DFT results

At the PET-MAD-S 1.6 (machine-learned potential) level, Ta7ZrC4 in Pm shows a volume of the conventional unit cell of 168.6 Å³ and a number of atoms in the cell of 12. At the r2SCAN+SOC level, RbK2P in Fm-3m shows a unit cell volume (Z = 4) of 509.4 Å³. According to LDA, AlGaIn2Sb4 in Cm has a unit-cell volume of 495.6 Å³ and a number of formula units Z of 2. At the r2SCAN level, MgNa2GeO4 in I-4 shows a unit cell volume of 210.2 Å³, a number of formula units Z of 2 and a volume per atom of 13.14 Å³. At the MS-B86bl level, SnCdF6 in R-3 shows a cell volume (hexagonal axes) of 422.8 Å³ and a number of atoms in the cell of 24. At the LAK level, ZrHfGeN in P-6m2 shows a unit-cell volume of 127.5 Å³ and a number of formula units Z of 2. At the PBEsol level, pre-perovskite PTO in I4/m shows a cell volume (Z = 8) of 578.9 Å³. According to HSE06, SnCuYS3 in P2_1/m has a unit cell volume of 265.4 Å³ and a number of atoms in the cell of 12.